DFT results

- Y6Sb2AsTe3 (No. 12): r²SCAN+rVV10 plasma energy 3.05 eV, RMS Fermi velocity 5.30 ×10⁵ m/s, product of resistivity and mean free path 29.9 ×10⁻¹⁶ Ω m², lowest Drude plasma frequency 2.66 eV, max. plasma freq. 3.42 eV, resistivity–mean free path product along the best axis 24.3 ×10⁻¹⁶ Ω m²
- LaTe2 (No. 28), La 3d core electrons, reference: fcc lanthanum, in space group 225: r²SCAN ΔBE (initial-state contribution) 0.45 eV
- alpha-V2Zn2O7, -0.5% uniaxial strain along [001]: GGA-PBEsol lowest zone-centre optic mode frequency (negative when imaginary) 72.03 cm^-1, mean high-frequency relative permittivity 4.479, long-wavelength index of refraction (isotropic average) 2.116
- Co2NbSc (No. 123): r²SCAN formation enthalpy -0.2 eV/atom
- Y4SiSbSe2 (No. 10): r²SCAN+rVV10 calculated Eg (with SOC) 0.00 eV
- (101) Ga4Ba surface (No. 139), terminated by a half-occupied layer of Ba, with Ga beneath: r²SCAN vacuum work function 2.5 eV
- OsRe2 (No. 194): r²SCAN+rVV10 formation enthalpy 0.0 eV/atom
- MgP2 (No. 96), O_{P}, site 8b at 0.2 0.72 0.44, in the growth that favours it most: r²SCAN with HSE06 band edges E_f(q = +1, EF = E_VBM) 2.02 eV, E_f(q = 0, EF = E_VBM) 3.07 eV, E_f(q = -1, EF = E_VBM) 4.42 eV
- (001) Al24Pt9Y4 surface (No. 2): r²SCAN surface formation energy 1.4 J m⁻²
- TaZrSe4 (No. 10): r²SCAN+rVV10 electronic density of states at the Fermi level N(EF) 0.35 per eV per atom
- Fr3PuO4(OH)2·3H2O (No. 15): r²SCAN+U magnitude of the Pu spin magnetic moment with spin-orbit coupling 0.92 μB, total spin magnetization with SOC 0.96 μB per formula unit
- RbNaS (P4/nmm), interstitial Na, in the growth that favours it most: r²SCAN+rVV10 with HSE06 band edges E_form (EF at midgap) 0.21 eV
- AgBS2 (No. 122): r²SCAN vibrational free energy F_vib at T = 50 K 56 meV/atom, vibrational free energy F_vib at T = 100 K 52 meV/atom, vibrational free energy F_vib at T = 200 K 38 meV/atom, vibrational free energy F_vib at T = 298 K 15 meV/atom, vibrational free energy F_vib at T = 600 K -92 meV/atom, vibrational free energy F_vib at T = 1000 K -291 meV/atom
- Zn3Ni2CoIr3Y6 (No. 44), -2.25% uniaxial strain along [001]: GGA-PBEsol volume per atom 18 Å³/atom
- Zn9Ni2Ca3 (No. 71): r²SCAN Ni 3d orbital occupancy per atom 9.1, centre of gravity of the occupied Ni 3d states with respect to the Fermi energy -1.57 eV, Zn 3d orbital occupancy per atom 10, centre of gravity of the occupied Zn 3d states with respect to the Fermi energy -7.45 eV
- Al4Au6La (No. 187): r²SCAN volume-normalized absorption cross section of a small nanosphere in water (400–700 nm) 17 μm²/μm³, volume-normalized absorption cross section of a small nanosphere in water (700–1350 nm) 4.2 μm²/μm³
- Cu3Co(OH)6Cl2 (P21): HSE highest Co on-site moment magnitude within atom-centered spheres 2.65 μB, highest Cu on-site moment magnitude within atom-centered spheres 0.77 μB
- Rh2FeV (No. 123): r²SCAN lightness in the CIE L*a*b* color space 85, a* (CIELAB colour) -1, CIELAB b* -1, metric chroma C*ab 2
- Ga2MgGeP4 (No. 31): HSE calculated Eg 2.1 eV
- GaPd6Ge (No. 123): r²SCAN principal component of the electric field gradient at the gallium site 0.13 ×10²¹ V/m², quadrupole asymmetry parameter for gallium 0.00, magnitude of CQ(Ga) 0.532 MHz, frequency of the uppermost Ga NQR line 0.266 MHz, principal component of the electric field gradient at the germanium site 0.12 ×10²¹ V/m², quadrupole asymmetry parameter for germanium 0.00
- Fe5Co2Ni (I4/mmm): PBEsol+DMFT maximum dynamically screened moment of a d shell in the paramagnetic state 2.221 μB, largest instantaneous d-shell magnetic moment 2.565 μB
- P4/nmm LaOBr (001)/Pm-3m RuAl (100) junction: r²SCAN+rVV10 (remark: this method missed its lab check) out-of-plane high-frequency dielectric constant of the film 4.27
- Im-3m Li(100) on Fm-3m CaO(100): r²SCAN+rVV10 (remark: this method failed a lab check: work of separation) work of separation 1.03 J m⁻²
- NaRuO2 (C2/m): r²SCAN λ_dip (reflectance) 600 nm, reflectance at the dip 11 %